DFT results

Formula	Space group	Case	measured	Functional	Result
Y5As3	P63/mcm	-	-	r2SCAN	energy above the convex hull 105 meV/atom; crystal binding energy relative to isolated atoms 4.91 eV atom⁻¹; N(EF) 0.67 per eV per atom; Sommerfeld constant without mass enhancement 12.64 mJ/(mol K²); ρ 5.80 g/cm3
β-trisilicon tetranitride (Si3N4)	-	-	heat capacity 98 J/(mol K) (ceramic, hot-pressed, fully dense)	r2SCAN	molar heat capacity at constant volume at 50 K 2.8 J/(mol K); molar heat capacity at constant volume at 100 K 16.8 J/(mol K); molar heat capacity at constant volume at 200 K 57.4 J/(mol K); molar heat capacity at constant volume at 298 K 91.0 J/(mol K); molar heat capacity at constant volume at 600 K 142.1 J/(mol K); molar heat capacity at constant volume at 1000 K 161.7 J/(mol K)
V2Mo8Al	C2/m	-	-	r2SCAN	energy above the convex hull 67 meV/atom; crystal binding energy relative to isolated atoms 5.37 eV atom⁻¹; N(EF) 0.68 per eV per atom; Sommerfeld constant without mass enhancement 17.6 mJ/(mol K²); ρ 8.99 g/cm3
CaRhGe	P4/nmm	-	-	r2SCAN	energy above the convex hull 13 meV/atom; crystal binding energy relative to isolated atoms 4.62 eV atom⁻¹; N(EF) 0.48 per eV per atom; Sommerfeld constant without mass enhancement 3.42 mJ/(mol K²); ρ 5.91 g/cm3
Sc4SiTe3	P63/mmc	element: Te	-	r2SCAN+rVV10, harmonic, at constant volume	constant-volume heat capacity at 298 K (r2SCAN, harmonic approximation) 187.2 J/(mol K)
D019 Fe3Sn	-	-	-	PBEsol+DMFT	Sommerfeld coefficient γ 186.24 mJ/(mol K²)
Y6GeSi2Se3	C2/m	-	-	r2SCAN	energy above the convex hull 24 meV/atom; crystal binding energy relative to isolated atoms 5.34 eV atom⁻¹; N(EF) 0.14 per eV per atom; Sommerfeld constant without mass enhancement 4.1 mJ/(mol K²); ρ 4.98 g/cm3
L12 LaPd3	-	-	Sommerfeld coefficient 0.28 mJ/(mol K²) (polycrystal, low-temperature specific heat)	r2SCAN	energy above the convex hull 0.0 meV/atom; crystal binding energy relative to isolated atoms 4.88 eV atom⁻¹; N(EF) 0.23 per eV per atom; Sommerfeld constant without mass enhancement 2.16 mJ/(mol K²); ρ 10.26 g/cm3
SrNi6In6	Immm	-	-	r2SCAN	energy above the convex hull 96 meV/atom; crystal binding energy relative to isolated atoms 3.58 eV atom⁻¹; N(EF) 0.58 per eV per atom; Sommerfeld constant without mass enhancement 17.7 mJ/(mol K²); ρ 8.58 g/cm3
Ca3B2N4	Pnnm	-	-	r2SCAN	molar heat capacity at constant volume at 50 K 23.4 J/(mol K); molar heat capacity at constant volume at 100 K 74.7 J/(mol K); molar heat capacity at constant volume at 200 K 134.1 J/(mol K); molar heat capacity at constant volume at 298 K 161.1 J/(mol K); molar heat capacity at constant volume at 600 K 195.3 J/(mol K); molar heat capacity at constant volume at 1000 K 211.5 J/(mol K)
LaFe6Si6	P6/mmm	-	-	r2SCAN	energy above the convex hull 126 meV/atom; crystal binding energy relative to isolated atoms 4.85 eV atom⁻¹; N(EF) 0.36 per eV per atom; Sommerfeld constant without mass enhancement 11.2 mJ/(mol K²); ρ 6.05 g/cm3
YbFe(OH)2Cl2	Cm	-	-	r2SCAN+U+rVV10	energy above the convex hull 105 meV/atom; N(EF) 0.60 per eV per atom; Sommerfeld constant without mass enhancement 11.36 mJ/(mol K²); ρ 4.86 g/cm3; formation energy per atom including spin-orbit coupling -1.743 eV atom⁻¹